1. W2CrSe4Te2 (space group P3m1, No. 156), ε = -3.6% along [0001], all other strain components zero: r²SCAN+rVV10 (remark: not the ground state; doubtful) strain energy per atom 4.841 meV atom⁻¹, tension-positive uniaxial stress -2.169 GPa
2. EuZnIn (space group Imm2), +1.6% biaxial strain in the (001) plane, other dimensions held: PBEsol average nearest-neighbor distance 2.929 angstrom, minimum distance from In to its nearest neighbors 2.759 angstrom, maximum distance from In to its first-shell neighbors 3.448 angstrom
3. Ca2Pt3CuAl4 (space group P-4m2, No. 115): r2SCAN stiffness coefficient c11 137 GPa, stiffness coefficient c12 71.5 GPa, stiffness coefficient c13 101 GPa, stiffness coefficient c33 141 GPa, stiffness coefficient c44 23.7 GPa, stiffness coefficient c66 22.0 GPa
4. Fe3Sn2Ge (space group P6/mmm, No. 191): r2SCAN nearest-neighbour Fe–Fe distance 2.56 angstrom, shortest Fe–Ge bond length 2.56 angstrom, shortest Fe–Sn bond length 2.72 angstrom